Calculated properties

With r2SCAN, we obtain for Ba$_3$Si$_6$O$_9$N$_4$ in P3, no. 143 (temp. 600 K) a lattice thermal conductivity of 2.1 W/mK, a κ$_{lat}$ without phonon-isotope scattering of 2.1 W/mK, a κ$_L$ at 100 nm grain size of 1.7 W/mK, a phononic thermal diffusivity of 0.81 mm²/s, an isochoric heat capacity Cv of 2.55 MJ/(m³ K) and a heat-capacity-weighted phonon–phonon linewidth in per cent of frequency of 3.2.
With r²SCAN with HSE06 band edges, we obtain for an Ir$_2$Si/Si(111) Schottky contact, with Se segregated at the interface (remark: this method failed its lab check) an n-type SBH of 0.58 eV and a p-type SBH of 0.54 eV.
Calculations on substitutional Mg on the Sm site in ν-samarium borate (Wyckoff position 2i (0.06, 0.35, 0.27), at the chemical potential limit that most favours the defect) with r²SCAN with HSE06 band edges (remark: further charges may be stable) yield a defect formation energy at mid-gap of 0.08 eV.
Calculations on TaSeBr in C2/m, no. 12 with r²SCAN+rVV10 yield a D(E$_F$) of 0.30 per eV per atom.
Calculations on electrons in the conduction band of Cu$_2$MgSnTe$_4$ in I-4, no. 82 with r²SCAN with spin–orbit coupling (remark: The undoped crystal's own electrons and holes change the coefficient by 10 μV/K or more up to 10¹⁹ per cm³ at 300 K, up to 10¹⁹ at 600 K and up to 10²⁰ at 900 K, and the second set's often at heavier doping and lower temperature too. Those values hang on the gap, and on giving electrons and holes the same relaxation time. r2SCAN usually makes a gap too narrow. HSE06 gives these bands a gap of 0.54 eV) yield a (PF/τ)_max (600 K, abs(S) ≥ 100 μV/K) of 13 ×10¹⁰ W/(m K² s) and a (PF/τ)_max (900 K, abs(S) ≥ 100 μV/K) of 26 ×10¹⁰ W/(m K² s).
With r²SCAN with HSE06 band edges, we obtain for substitutional Si on the P site in MgP$_2$ in P4$_3$2$_1$2, no. 96 (Wyckoff site 8b, x = 0.2, y = 0.72, z = 0.44, growth conditions minimizing the defect formation energy) a defect formation energy at mid-gap of 1.90 eV.
Calculations on LaPtGe in I4$_1$md, no. 109 with r2SCAN yield an imaginary dielectric function ε$_2$ (interband only) at 0.5 eV of 52, an imaginary dielectric function ε$_2$ (interband only) at 0.75 eV of 43, an imaginary dielectric function ε$_2$ (interband only) at 1 eV of 33, an imaginary dielectric function ε$_2$ (interband only) at 1.25 eV of 25, an imaginary dielectric function ε$_2$ (interband only) at 1.5 eV of 17 and an imaginary dielectric function ε$_2$ (interband only) at 2 eV of 11.
With r²SCAN+U, we obtain for SrMgCoF6 in P-31c (at 300 K) a lattice contribution to the thermal conductivity parallel to a of 4.3 W/mK, a κ$_{lat}$ (b axis) of 4.3 W/mK and a κ$_L$,c of 3.4 W/mK.
With r²SCAN+rVV10, we obtain for HgHfSe$_2$ in R-3m, no. 166 a theoretical E$_g$ of 0.61 eV.
Calculations on TiMnFeGa in F-43m with r2SCAN yield a D(E$_F$) of 0.51 per eV per atom.
With LDA, we obtain for HfPd$_2$Al in P4/mmm, no. 123 (remark: doubtful: it includes the strain energy of another functional's geometry) a ΔE relative to Fm-3m of 46.57 meV atom⁻¹.
With r2SCAN, we obtain for NdFeGe$_2$ in P-1, no. 2 a volumetric mass density of 7.40 g/cm³.
With r2SCAN, we obtain for Ti$_{10}$NbW$_2$MoN$_{14}$ in P1, no. 1 an incompressibility of 304 GPa.
With Boltzmann equation in r²SCAN+U, with Ca's mass set to 157.2, we obtain for CaCu$_6$O$_8$ in Fm-3m, no. 225 (temperature: 300, mass of: Ca, mass: 157.2) (remark: without scattering by electrons or spins; metallic, and in good metals electrons carry most of the heat; the lattice part leaves out scattering by electrons, so may be too high) an average lattice thermal conductivity at 300 K (BTE, r2SCAN+U) with the atomic mass of one element changed of 18.46 W/mK, a largest principal value of the r2SCAN+U BTE lattice thermal conductivity tensor at 300 K after mass substitution on one element of 18.46 W/mK, a smallest principal value of the lattice thermal conductivity tensor at 300 K from the Boltzmann transport equation with r²SCAN+U and a modified mass for one element of 18.46 W/mK, a lattice thermal conductivity anisotropy ratio κ$_{max}$/κ$_{min}$ at 300 K (BTE, r2SCAN+U, one element's mass changed) of 1.00, an average κ$_L$ without isotope scattering at 300 K (r2SCAN+U BTE, one element's mass changed) of 19.09 W/mK and an a-axis lattice thermal conductivity at 300 K (BTE, r2SCAN+U, atomic mass of one element modified) of 18.46 W/mK.
With r²SCAN+rVV10, we obtain for a cubic LaN(100)/trigonal La$_2$O$_3$(01-11) junction a work per unit area to separate the interface into two free surfaces of 0.929 J m⁻², a minimum atom–atom distance between film and substrate of 2.42 Å and a dipole-induced potential shift at the interface of 0.206 eV.
With r2SCAN, we obtain for RbCr3S5 in C2/m (remark: without LO-TO splitting) an ω$_{max}$(Γ) of 376 cm^-1.
Calculations on P21/c SrNb2O6(010) on Pnma Sb2S3(100) with r²SCAN+rVV10 with HSE06 band edges yield a valence band offset ΔE$_v$ (positive if lower in the substrate) of -2.17 eV and a conduction band offset ΔE$_c$ (positive if lower in the substrate) of 0.56 eV.
With r2SCAN, we obtain for PdPtGe$_2$ in Pmn2$_1$, no. 31 an incompressibility of 148 GPa.
With HSE03, we obtain for a (1 1 0)-oriented Mn$_3$Pt$_2$Ni$_5$ surface in Pmmm, no. 47 (film 6.3 angstroms in thickness) (remark: doubtful: the k-mesh, or the interpolation on it, may be too coarse) an E$_{vac}$ − E$_F$ of 4.41 eV.
With r2SCAN, we obtain for Sc$_6$CoBi$_2$ in P-62m, no. 189 a D(E$_F$) of 0.60 per eV per atom.
With HSE06, we obtain for Rb$_3$GeS$_3$ in C2/m, no. 12 a theoretical minimum direct band gap of 3.41 eV and a theoretical E$_{gap}$ with SO coupling of 3.35 eV.
Calculations on CeCoSb$_2$ in P4/nmm, no. 129 with r2SCAN yield a density of states at the Fermi level with spin-orbit coupling of 1.14 per eV per atom.
With r²SCAN+rVV10, we obtain for Rb2ZnSnBr6 in R-3 an E$_{hull}$ of 61 meV atom⁻¹, a cohesive energy of 2.90 eV/atom, a volumetric mass density of 4.29 g/cm³ and an energy of formation including the spin-orbit interaction of -1.328 eV/atom.
Calculations on FeNiPt in Cm, no. 8 with r2SCAN yield an E$_f$ of -0.21 eV/atom.
With HSE06+D3(BJ), we obtain for MgBiSbF12 in P1 (-1.5% biaxial strain in the (001) plane) a theoretical smallest valence-to-conduction band gap at the same k-point of 5.230 eV, a strain energy of 1.133 meV atom⁻¹ and an average in-plane normal stress (+ tensile, − compressive) of -0.890 GPa.
Calculations on SrCa$_2$Pd$_6$PtB$_2$ in R-3m, no. 166 with r2SCAN yield a CIELAB lightness L* of 80, a CIE a* of -3, a CIE b* of 6 and a metric chroma C*$_{ab}$ of 7.
Calculations on N on O's site in LiCuO in I4/mmm with r²SCAN with HSE06 band edges yield a no. of unpaired electrons for defect charge 0 of 1 and a no. of unpaired electrons for defect charge -1 of 0.00.
With r2SCAN, we obtain for Mg$_2$Rh in Cmcm, no. 63 a CIELAB lightness L* of 80, a CIE a* of 2, a CIE b* of 9 and a metric chroma C*$_{ab}$ of 10.
Calculations on a (1 1 1)-oriented vacancy-ordered double perovskite cesium hafnium bromide surface in Fm-3m, no. 225 (film 18.7 angstroms in thickness) with r2SCAN yield a γ$_{surf}$ of 0.08 J m⁻².
With r²SCAN+U, we obtain for NiGaO$_3$ in R3, no. 146 a largest local moment of 1.65 μB, a saturation magnetisation μ_0M_s of 0.25 T and an energy of the lowest non-ferromagnetic order relative to the ferromagnetic state of 3 meV per magnetic atom.
Calculations on InBiO$_4$ in Cmmm, no. 65 with PBEsol yield a volume of 13.5 Å^3/atom.
With r2SCAN, we obtain for KCu$_2$VS$_4$ in Ama2, no. 40 (temp. 300 K) a median speed of heat-carrying phonons along the highest-κ direction of 1.4 km s⁻¹ and a median relaxation time of heat-carrying phonons along the highest-κ direction of 1.5 ps.